## Fm-3m LiCl(100) on I-42m Zr3GeO8(001)
r2SCAN+rVV10 with HSE06 band edges results
valence offset (film less substrate): 0.12 eV
conduction offset (film less substrate): 2.30 eV

## SrO2(001) grown on MgF2(100)
r2SCAN+rVV10 with HSE06 band edges results
valence offset (film less substrate): 5.69 eV
conduction offset (film less substrate): 0.76 eV

## BeO(10-10) grown on ZnCN2(100)
r2SCAN+rVV10 with HSE06 band edges results
valence offset (film less substrate): -1.16 eV
conduction offset (film less substrate): 3.51 eV

## CuBS2(101) grown on Sc2O3(100)
r2SCAN+rVV10 with HSE06 band edges results
valence offset (film less substrate): 2.11 eV
conduction offset (film less substrate): -0.83 eV

## SrSnO3(010) grown on tetragonal HfO2(001)
r2SCAN+rVV10 with HSE06 band edges results
valence offset (film less substrate): 1.21 eV
conduction offset (film less substrate): -1.52 eV

## GaS(0001) grown on SrZn2As2(0001)
r2SCAN+rVV10 with HSE06 band edges results
valence offset (film less substrate): -1.73 eV
conduction offset (film less substrate): -0.54 eV

## Pnma NaMgF3(101) on Cmcm La3TaO7(100)
r2SCAN+rVV10 with HSE06 band edges results
valence offset (film less substrate): -3.27 eV
conduction offset (film less substrate): 1.41 eV

## InSb(100) grown on HgCdTe2(001) [zincblende (100)]
r2SCAN+rVV10 with HSE06 band edges results
valence offset (film less substrate): 0.513 eV
conduction offset (film less substrate): 0.169 eV